Y3NbO7 (Cmcm) by r2SCAN -> conventional cell volume (44 atoms) 574.0 Å³
SrAg2SiS4 (I222) by r2SCAN+rVV10 -> conventional cell volume 345.0 Å³, number of atoms in the cell 16, volume per atom 21.56 Å³
AlBN2 (Cm) by PET-MAD-S 1.6+D3(BJ) (machine-learned potential) -> conventional cell volume 128.4 Å³, number of formula units Z 4
Li2GeSSe2 (Cmc2_1) by r2SCAN -> conventional cell volume 544.6 Å³, number of formula units Z 4, volume per atom 22.69 Å³
KLaTe2 (R-3m) by HSEsol -> conventional cell volume (hexagonal axes) 455.4 Å³, number of atoms in the cell 12
clinopyroxene NaTiSi2O6 by PBE -> conventional cell volume 446.8 Å³, number of atoms in the cell 40, volume per atom 11.17 Å³
MgZn4CdO6 (C2) by PBEsol -> conventional cell volume (24 atoms) 299.7 Å³, volume per atom 12.49 Å³
LaCu2O4 (C2/c) by PBE -> conventional cell volume (28 atoms) 346.1 Å³, volume per atom 12.36 Å³
Pd5TlAs (P4/mmm) by r2SCAN+rVV10 -> conventional cell volume 115.1 Å³, number of atoms in the cell 7
K2CO3 (P2_1/m) by r2SCAN -> conventional cell volume (12 atoms) 194.7 Å³, volume per atom 16.23 Å³
LiV3O2N2 (P6_3/mmc) by r2SCAN -> conventional cell volume 132.3 Å³, number of atoms in the cell 16
Pr2Zn17 (R-3m) by r2SCAN -> conventional cell volume (hexagonal axes) 912.0 Å³, number of atoms in the cell 57, volume per atom 16.00 Å³
cubic perovskite BaZrO3 by r2SCAN -> conventional cell volume (Z = 1) 74.42 Å³
Ca2Ni3CuGa4 (P-4m2) by r2SCAN -> conventional cell volume 166.9 Å³, number of formula units Z 1
Rb4MgO3 (P2_1/c) by r2SCAN+rVV10 -> conventional cell volume 667.2 Å³, number of atoms in the cell 32, volume per atom 20.85 Å³
SrMg5Sb2As2 (P-3m1) by r2SCAN -> conventional cell volume 256.0 Å³, number of atoms in the cell 10
PbGe3 (Cmcm) by PET-OMat-S (machine-learned potential) -> conventional cell volume (Z = 4) 456.3 Å³, volume per atom 28.52 Å³
Cd2InVAs4 (I-4) by PBEsol -> conventional cell volume 412.7 Å³, number of atoms in the cell 16
Lu3BeSiAsS6 (P6_3) by r2SCANh -> conventional cell volume 485.0 Å³, number of atoms in the cell 24
KMg3ZnPAs2 (Pmm2) by r2SCAN -> conventional cell volume (Z = 1) 189.9 Å³
AgCN (R3m) by rVV10 -> conventional cell volume (hexagonal axes, 9 atoms) 161.6 Å³
BaPtCm2O5 (P4/mbm) by r2SCAN -> conventional cell volume (18 atoms) 268.0 Å³
Pb2Ge2Se2TeS (P4/mmm) by PET-MAD-S 1.6 (machine-learned potential) -> conventional cell volume 217.6 Å³, number of formula units Z 1
gamma-Ca2SiO4 (Pnma) by r2SCAN -> conventional cell volume (Z = 4) 386.6 Å³
Ru2Ni (P-3m1) by PBEsol -> conventional cell volume (Z = 1) 37.73 Å³
CrNi5 (Cmmm) by MACE-MPA-0 (machine-learned potential) -> conventional cell volume 132.7 Å³, number of formula units Z 2
wurtzite-stannite Li2CdGeS4 by r2SCAN+rVV10 -> conventional cell volume (16 atoms) 335.7 Å³, volume per atom 20.98 Å³
FeSi (Pm-3m) by HSE03 -> conventional cell volume (Z = 1) 20.00 Å³, volume per atom 10.00 Å³
cubic antiperovskite Ca3GeO by HSE06 -> conventional cell volume (5 atoms) 104.9 Å³
1T-HfSe2 (P-3m1) by PBE+D3(BJ) -> conventional cell volume (3 atoms) 72.85 Å³
CsCl-type BaO by HSE06 -> conventional cell volume 36.19 Å³, number of atoms in the cell 2
TaWO4 (Cmmm) by r2SCAN -> conventional cell volume (Z = 2) 137.3 Å³, volume per atom 11.44 Å³